{"formula": "ferroelectric LiNbO3", "sg": "R3c", "xc": "GGA-PBEsol", "volume of the conventional unit cell (hexagonal axes, 30 atoms) [Å³]": 315.6}
{"formula": "Bi2Ga4O9", "sg": "Pbam", "xc": "HSE", "volume of the conventional unit cell (30 atoms) [Å³]": 393.3}
{"formula": "La2Cu2Au3", "sg": "C2/m", "xc": "LDA", "volume of the conventional unit cell [Å³]": 273.0, "number of atoms in the cell": 14}
{"formula": "Ca11Bi2O11", "sg": "Pmna", "xc": "rev-vdW-DF2", "volume of the conventional unit cell [Å³]": 755.5, "number of formula units Z": 2, "volume per atom [Å³]": 15.74}
{"formula": "pyrochlore Gd2Mo2O7", "xc": "PET-OMat-S (machine-learned potential)", "volume of the conventional unit cell (Z = 8) [Å³]": 1150}
{"formula": "niobium mononitride", "sg": "Fm-3m", "xc": "SevenNet-0 (machine-learned potential)", "volume of the conventional unit cell [Å³]": 88.27, "number of formula units Z": 4, "volume per atom [Å³]": 11.03}
{"formula": "Ba2W2N5", "sg": "P21/c", "xc": "r²SCAN", "volume of the conventional unit cell (Z = 4) [Å³]": 745.9}
{"formula": "NiAg2Al5", "sg": "R3m", "xc": "PET-OMat-S (machine-learned potential)", "volume of the conventional unit cell (hexagonal axes, Z = 3) [Å³]": 379.9, "volume per atom [Å³]": 15.83}
{"formula": "Sc4RhIn3", "sg": "P4/mmm", "xc": "revTPSS", "volume of the conventional unit cell [Å³]": 163.2, "number of formula units Z": 1}
{"formula": "PtBa", "sg": "P63/mmc", "xc": "TPSS", "volume of the conventional unit cell [Å³]": 121.3, "number of formula units Z": 2}
{"formula": "Nb2W2CN3", "sg": "P3m1", "xc": "r²SCAN", "volume of the conventional unit cell (8 atoms) [Å³]": 84.43}
{"formula": "CeAu4Bi", "sg": "P63mc", "xc": "r²SCAN", "volume of the conventional unit cell [Å³]": 263.8, "number of formula units Z": 2, "volume per atom [Å³]": 21.98}